First-principles data

| compound | space group | case | theory | remark | result | measured |
|---|---|---|---|---|---|---|
| Ru2GaSr6O12 | C2/m, No. 12 | at a temperature of 600 K | DFT-r2SCAN | - | median free path of the heat carriers 12 nm; median v_g (heat carriers) 3.1 km s⁻¹; median lifetime of heat-carrying phonons 4.0 ps | - |
| DySBr | Pmmn, No. 59 | conduction electrons | DFT-HSE06 | - | Seebeck coefficient at 900 K and a carrier concentration of 1e+18 cm⁻³ -766 uV/K; Seebeck coefficient at 900 K and a carrier concentration of 1e+19 cm⁻³ -568 uV/K; Seebeck coefficient at 900 K and a carrier concentration of 1e+20 cm⁻³ -373 uV/K; Seebeck coefficient at 900 K and a carrier concentration of 1e+21 cm⁻³ -189 uV/K | - |
| beta-Cs2I4O11 | - | oxygen monovacancy, 4e Wyckoff site, (x, y, z) = (0.4, 0.03, 0.61) | r²SCAN with HSE06 band edges | further charges may be stable | (2+/0) transition level above the valence band 1.90 eV; (2+/0) transition level below the conduction band 2.43 eV | - |
| Li2Cs3F6 | I4/mmm, No. 139 | - | DFT-r2SCAN | - | saturation magnetization 0.057 T; spin polarisation at the Fermi level -100 % | - |
| Ta3S | P4/nmm, No. 129 | - | r²SCAN+D4 | - | E_exfol 32.1 meV/Å²; exfoliation energy per unit area without the van der Waals term 13.0 meV/Å² | - |
| IrYSi3 | I4mm, No. 107 | - | DFT-HSE06 | doubtful: it includes the strain energy of another functional's geometry | formation enthalpy -0.89 eV atom⁻¹ | - |
| Ta2Cu2Si2AsP | P4mm | - | DFT-HSE06 | - | frequency of the lowest Γ-point optical mode (negative values denote imaginary frequencies) 64.28 cm-1 | - |
| AlSCl | Pca21, No. 29 | - | r²SCAN+rVV10 | - | E_exfol 12.1 meV/Å²; exfoliation energy E_exf 38 meV atom⁻¹; monolayer IP 8.39 eV; single-layer electron affinity 3.24 eV | - |
| ZnPd3Sr2Ge4 | P-4m2, No. 115 | uniaxial strain ε = +0.5% along [001] | PET-OMat-S (machine-learned potential) | - | cell volume per atom 20.5 Å3/atom | - |
| Sn3Ge2Te6 | R-3m, No. 166 | - | r²SCAN+rVV10 | - | reflectivity at 450 nm 61 %; reflectivity at 550 nm 66 %; reflectivity at 633 nm 62 %; reflectivity at 650 nm 61 % | - |
| HfW2 on Ge(001) | - | - | r²SCAN with HSE06 band edges | this method failed its lab check | n-type barrier height 0.45 eV; p-type barrier height 0.21 eV | - |
| FeCsP2S7 | C2, No. 5 | - | r²SCAN+rVV10 | - | computed bandgap 0.84 eV | - |
| TaNbCo4Al6 | I4/mmm | - | BEEF-vdW | - | density of states within about 0.4 eV of the Fermi energy 0.541 states/eV per atom | - |
| FeGe2 | I4/mcm | +1.5% uniaxial strain along [001], other dimensions held | PBEsol+DMFT | - | largest long-lived d-shell local moment in the paramagnetic state 0.924 μ_B; largest instantaneous d-shell magnetic moment 1.904 μ_B; quasiparticle mass enhancement 1/Z 2.533 | - |
| CoCuF7 | Imma, No. 74 | - | r²SCAN+U | - | VB1–VB2 splitting in the spin channel of the VBM 0.16 eV | - |
| NiSc6Br10 | P-1 | - | r²SCAN+rVV10 | - | C45 0.2 GPa; C46 -1.2 GPa; C56 -1.0 GPa | - |
| V3Tl2CsF12 | R-3m, No. 166 | - | r²SCAN+U | - | V atomic magnetic moment μ(V) 1.52 μ_B | - |
| dolomite calcium magnesium carbonate | - | - | DFT-HSE06 | - | high-frequency dielectric constant ε_∞ 2.59; refractive index (RI) 1.61; optical anisotropy Δn 0.167; sub-bandgap reflectance 0.055; electronic contribution to the polarizability 8.81 Å³ per formula unit | refractive index = 1.61 (dolomite, powder, mean index), size of the birefringence = 0.179 (dolomite, at 589 nm) |
| Rb3TlPu2O9 | P-3m1 | - | r²SCAN+U | - | computed smallest direct gap 0.99 eV; computed band-gap energy (incl. SOC) 0.62 eV | - |
| cubic aluminum antimonide | - | - | r²SCAN+rVV10 and r²SCAN | signs depend on the cell's orientation | piezoelectric modulus e14 -0.09 C m⁻² | piezoelectric coefficient e14 = 0.068 C/m² (zincblende, 300 K) |
| CoAlO3 | R-3 | - | r²SCAN+U | - | principal EFG component V_zz at the Co site 0.46 ×10²¹ V/m²; asymmetry parameter of the electric field gradient at Co 0.00; size of the Co NMR quadrupolar coupling C_Q 4.72 MHz; highest ν_NQR(Co) 1.01 MHz; principal EFG component V_zz at the Al site 0.72 ×10²¹ V/m²; asymmetry parameter of the electric field gradient at Al 0.00 | - |
| VNaCl2F4 | C2/m, No. 12 | - | DFT-r2SCAN | - | cell volume per atom 20.8 Å3/atom | - |
| BiCs2SbS4 | R3m, No. 160 | periodic 2/2 multilayer | DFT-PBEsol | - | cell volume per atom 29.0 Å3/atom | - |
| PbSc3O | Pm-3m, No. 221 | - | r²SCAN+rVV10 | - | shear elastic modulus 32 GPa; elastic modulus 87 GPa | - |